When SrNiGa3 (#107) is calculated with r²SCAN, the incompressibility is 72 GPa.
When the (110) surface of Zr2Al5Si (#12) is calculated with r²SCAN, the WF is 4.36 eV.
We ran r²SCAN on Ti4RuOs3 (#229) and found that its mass density is 12.29 g/cm³, its decomposition energy (negative if stable) is 1 meV/atom, its cohesion energy is 6.99 eV/atom and its DOS(EF) is 0.18 per eV per atom.
We ran r2SCAN+U on the (001) surface of SrMnO(BO3) (#62) (terminated by B over 2 O, from the bulk band edges) and found that its E_vac − E_CBM is 3.22 eV.